Within DFT-r2SCAN, ZrRu3B2 (space group P6/mmm) is found to have a shortest Ru–B distance of 2.16 Å and a closest Zr–Zr contact distance of 2.97 Å.

La2Pd4Al5 (space group Fmmm) was studied in DFT-r2SCAN, where its La 5d orbital occupancy per atom equals 2.1, its centre of gravity of the occupied La 5d states with respect to the Fermi energy equals -2.22 eV, its La 4f orbital occupancy per atom equals 0.1, its centre of gravity of the occupied La 4f states with respect to the Fermi energy equals -2.04 eV, its Pd 4d orbital occupancy per atom equals 9.3 and its centre of gravity of the occupied Pd 4d states with respect to the Fermi energy equals -3.57 eV.

Nb2Ni3Si (niobium nickel silicide) (space group R-3m, No. 166) was studied in DFT-r2SCAN, where its E_form equals -0.51 eV per atom.

Ca3MgNb2O9 (calcium magnesium niobium oxide) (space group P2_1/c, No. 14) was studied in DFT-r2SCAN, where its Nb 4d orbital occupancy per atom equals 2.6, its band center ε_4d − E_VBM of occupied Nb states equals -3.16 eV, its O 2p orbital occupancy per atom equals 5.1 and its band center ε_2p − E_VBM of occupied O states equals -1.61 eV.

Within DFT-r2SCAN, intermetallic Ca2Y2Zn3 (space group R-3m, No. 166) is found to have a C_abs/V of a small sphere in water (400–700 nm) of 24 μm²/μm³ and a C_abs/V of a small sphere in water (700–1350 nm) of 8.4 μm²/μm³.

Within r²SCAN+rVV10, Ga2BaTe2Se2 (space group Cccm, No. 66) is found to have a centroid of the Ba-projected phonon DOS of 77 1/cm, a centroid of the Ga-projected phonon DOS of 168 1/cm, a centroid of the Te-projected phonon DOS of 104 1/cm and a centroid of the Se-projected phonon DOS of 133 1/cm.

HfF4 (hafnium(IV) fluoride) (space group P2_1/c, No. 14) was studied in DFT-HSE06, where its computed lowest direct bandgap equals 8.75 eV, its computed band gap with SOC equals 8.68 eV and its computed lowest direct energy gap with spin–orbit effects equals 8.72 eV.

Mg2Ir6B (magnesium iridium boride) (space group Fm-3m, No. 225) was studied in DFT-r2SCAN, where its average QTAIM charge of Mg equals 1.66 e, its average QTAIM charge of Ir equals -0.60 e and its average QTAIM charge of B equals 0.26 e.

intermetallic MgTiCu2Ga2 (space group P-3m1, No. 164) (in the MgScCu2Ga2 lattice) was studied in DFT-PBEsol, where its density of states within about 0.2 eV of the Fermi energy equals 0.346 states/eV per atom, its direction-averaged ωp equals 4.493 eV, its Drude plasma frequency for light polarized in the basal plane equals 4.425 eV, its unscreened plasma frequency along c equals 4.627 eV, its direction-averaged resistivity scaling figure of merit (ρ0λ) equals 14.49 10⁻¹⁶ Ω m² and its basal-plane resistivity scaling figure of merit (ρ0λ) equals 14.54 10⁻¹⁶ Ω m².

Within r²SCAN+rVV10, Tl6SCl4 (space group P4/mnc, No. 128) is found to have a pressure derivative of the band gap of -133 meV/GPa, a computed volumetric deformation potential of the energy gap of 3.00 eV, a computed rate of change of the minimum vertical gap with the natural logarithm of volume of 3.00 eV and a B of 22.6 GPa.

intermetallic Mg3RuRh2Ga3 (space group P-62m, No. 189) was studied in DFT-r2SCAN, where its second-order elastic constant C11 equals 208 GPa, its second-order elastic constant C12 equals 109 GPa, its second-order elastic constant C13 equals 80.9 GPa, its second-order elastic constant C33 equals 151 GPa and its second-order elastic constant C44 equals 46.4 GPa.

A V_{S}⁰ center (site 4 of 4) in Hf2ZrTaS8 (hafnium zirconium tantalum sulfide) (space group P2/m, No. 10) (cell size N_atoms = 24) was studied in rev-vdW-DF2, where its density of states within about 0.4 eV of the Fermi energy equals 0.267 states/eV per atom.

Within r²SCAN+SOC, intermetallic MgHfZn(100) (space group P4/nmm, No. 129) (slab thickness = 9.6 Å) is found to have an E_vac − EF of 3.54 eV.

Mg4In5 (space group I4/mmm) was studied in DFT-r2SCAN, where its mean imaginary dielectric constant ε₂ due to interband transitions at wavelengths of 800 to 2500 nm equals 81.

SnPtS4 (tin platinum sulfide) (space group P-4m2, No. 115) (+2% [001] uniaxial strain) was studied in r²SCANh, where its computed direct band gap equals 2.427 eV.

Within r²SCAN+rVV10, Mg3Si2O9H4 (space group P31m, No. 157) is found to have an E_form of -2.46 eV per atom. Experiment gives Mg3Si2O9H4 (phase not stated) a formation enthalpy of -1043.3 kcal/mol (298 K).

Within r²SCAN+rVV10, RbIn2NpCl6 (rubidium indium neptunium chloride) (space group R3, No. 146) is found to have a net magnetization of 0.40 μB per atom.

AgSbTe (space group C2/m, No. 12) was studied in DFT-r2SCAN, where its density equals 6.69 g/cm3, its energy above the convex hull of competing phases equals 46 meV/atom, its E_coh per atom equals 2.60 eV per atom and its D(EF) equals 0.20 per eV per atom.

ordered Rb0.5K0.5Br (space group P4/mmm, No. 123) was studied in DFT-HSE06, where its computed lowest direct bandgap equals 5.56 eV, its computed band gap with SOC equals 5.38 eV and its computed lowest direct energy gap with spin–orbit effects equals 5.38 eV.

Within SCAN, ordered CdTe0.5Se0.5 (space group P-4m2, No. 115) is found to have a computed bandgap of 0.80 eV.

Within r²SCAN+U, Rb4FeCrO8 (space group P21/m) is found to have an E_form of -1.74 eV per atom.

Within HSE06 with spin–orbit coupling, electrons in Li2BaMg2Si2 (lithium barium magnesium silicide) (space group R-3m, No. 166) is found to have a peak τ-scaled power factor σS²/τ at 300 K of 10 ×10¹⁰ W/(m K² s), a peak τ-scaled power factor σS²/τ at 600 K of 25 ×10¹⁰ W/(m K² s) and a peak τ-scaled power factor σS²/τ at 900 K of 42 ×10¹⁰ W/(m K² s).

CuRuO4 (copper ruthenium oxide) (space group Cmmm, No. 65) (double counting: following, bands: r2scan, kelvin: 600) was studied in r²SCAN+DMFT at 600 K, where its DMFT magnetic-ion character of the band-edge states (lesser of the two edge values, 0 if there is no gap or a broad band defines it) equals 0.00 %.

RhPd3Si2 (rhodium palladium silicide) (space group Pmc2_1, No. 26) was studied in DFT-r2SCAN, where its shear modulus G equals 56.1 GPa, its modulus of elasticity in tension equals 153 GPa, its ν equals 0.37, its density equals 9.54 g/cm3, its B equals 193 GPa and its universal anisotropic index equals 1.3.